Computed values

[AM05] Cs2ZnSbH (P21/m): unit cell volume (10 atoms) = 355.4 Å³
[r2SCAN+rVV10] manganese(II) hydride (MnH2) (P-3m1): unit cell volume (3 atoms) = 24.87 Å³, volume per atom = 8.290 Å³
[PBEsol] ditantalum pentoxide (Ta2O5) (Pmm2): volume of the unit cell = 172.9 Å³, number of formula units Z = 2
[r2SCAN] Cr2Ti4TaNbN8 (C2/m): unit cell volume = 311.6 Å³, number of atoms in the cell = 32
[r2SCAN] lanthanum silver arsenide LaAgAs2 (Fmm2): unit cell volume = 729.9 Å³, number of formula units Z = 8
[r2SCAN+rVV10] strontium lanthanum telluride Sr4LaTe5 (I4/m): volume of the unit cell (Z = 2) = 720.2 Å³, volume per atom = 36.01 Å³
[r2SCAN] Cu8Bi (Pmma): unit cell volume = 243.4 Å³, number of atoms in the cell = 18
[PBEsol] CaAuO2 (C2/m): conventional cell volume = 221.3 Å³, number of atoms in the cell = 16
[PBE+U] Gd5Ni6In11 (Cmmm): unit cell volume = 928.8 Å³, number of formula units Z = 2
[SevenNet-0+D3(BJ) (machine-learned potential)] CdCl2 (P-3m1): conventional cell volume = 76.99 Å³, number of formula units Z = 1
[PET-MAD-S 1.6+D3(BJ) (machine-learned potential)] beryllium zinc lead nitride BeZnPb2N4 (I-4): unit cell volume (16 atoms) = 209.8 Å³
[r2SCAN+U] Li2CrO3 (C2/c): unit-cell volume = 237.4 Å³, number of atoms in the cell = 24, volume per atom = 9.890 Å³